At the r²SCAN level, KCrO2 (R3m) shows a unit cell volume (hexagonal axes, 12 atoms) of 143.8 Å³ and a volume per atom of 11.98 Å³.

According to r²SCAN, CuNiSn (P4_2/mmc) has a unit cell volume (Z = 2) of 96.74 Å³.

At the r²SCAN level, MgAu4Sn5 (R3m) shows a unit cell volume (hexagonal axes) of 705.6 Å³, a number of atoms in the cell of 30 and a volume per atom of 23.52 Å³.

At the r²SCAN level, Zr4AuInC2 (P-6m2) shows a volume of the unit cell (Z = 1) of 141.8 Å³.

At the HSE06 level, LiMgAlSe3 (Cm) shows a unit cell volume of 290.8 Å³ and a number of formula units Z of 2.

According to PBE+D3(BJ), WVS2Te2 (P-6m2) has a volume of the conventional unit cell of 120.9 Å³ and a number of atoms in the cell of 6.

At the r²SCAN level, ordered NaBr0.75I0.25 (Pm-3m) shows a conventional cell volume of 226.8 Å³ and a number of atoms in the cell of 8.

According to rigid-ion Morse (force field), ordered Ba0.5Sr0.5TiO3 (P4mm) (remark: doubtful) has a unit-cell volume (10 atoms) of 124.5 Å³.

At the r²SCAN level, NbCo3Al2 (P4/mmm) shows a conventional cell volume of 72.76 Å³, a number of formula units Z of 1 and a volume per atom of 12.13 Å³.

According to GGA-PBEsol, Cu8SF6 (R-3) has a volume of the conventional unit cell (hexagonal axes, Z = 3) of 535.5 Å³ and a volume per atom of 11.90 Å³.

According to r2SCAN+D3(BJ)-ATM, Nb2VAu9 (P-3m1) has a volume of the conventional unit cell (12 atoms) of 211.3 Å³.

According to r2SCAN+rVV10, CsY6Ni4Bi5Te2 (R-3m) has a conventional cell volume (hexagonal axes, 54 atoms) of 1455 Å³.